Calculations on Co₃Tl₄In₃ [Im3̄m] with r2SCAN meta-GGA yield a cell volume V of 859.2 Å³ and a number of formula units Z of 4. With optB86b-vdW, we obtain for BeCu₂SnTe₄ [I4̄] a cell volume V (Z = 2) of 434.9 Å³. With r2SCAN meta-GGA, we obtain for La₃In₃Al [C2/m] a cell volume V of 841.7 Å³ and a number of atoms in the cell of 28. With MACE-MPA-0 (machine-learned potential), we obtain for Hf3NbCN3 [Pmmm] a cell volume V of 93.07 Å³ and a number of atoms in the cell of 8. Calculations on KRbMg₂Sb₂ [P4mm] with PET-OMAD-S (machine-learned potential) yield a cell volume V of 192.8 Å³, a number of formula units Z of 1 and a volume per atom of 32.13 Å³. With r2SCAN meta-GGA, we obtain for YGaN₂ [P4/mmm] a cell volume V (4 atoms) of 50.39 Å³. Calculations on GaAlN₂ [P3m1] with DFT-LDA yield a cell volume V of 85.51 Å³ and a number of atoms in the cell of 8. Calculations on SrCuZn [P6̄2m] with r²SCAN+D3(BJ) yield a cell volume V of 194.4 Å³ and a number of formula units Z of 3. Calculations on SrNiRuGe₂ [F222] with r2SCAN meta-GGA yield a cell volume V of 371.0 Å³ and a number of atoms in the cell of 20. With SevenNet-l3i5 (machine-learned potential), we obtain for As2SiO5 [Cmc21] a cell volume V of 453.7 Å³ and a number of atoms in the cell of 32. With vdW-DF3-opt2, we obtain for TiP₂O₆F₂ [P3̄m1] a cell volume V (Z = 1) of 141.3 Å³. With DFT (PBEsol), we obtain for NaMnSb [P4/nmm] a cell volume V of 137.9 Å³ and a number of atoms in the cell of 6. With r2SCAN meta-GGA, we obtain for LiVB₃ [R3̄m] a cell volume V (hexagonal axes, 30 atoms) of 282.6 Å³ and a volume per atom of 9.420 Å³. With r²SCAN+U, we obtain for KSrFeCmO₆ [F4̄3m] a cell volume V of 529.2 Å³, a number of atoms in the cell of 40 and a volume per atom of 13.23 Å³. With DFT-LDA, we obtain for rock-salt InN a cell volume V (Z = 4) of 99.20 Å³. With HSE06+D3(BJ), we obtain for Hf₂TiTe₆ [P3̄m1] a cell volume V (Z = 1) of 240.9 Å³ and a volume per atom of 26.76 Å³.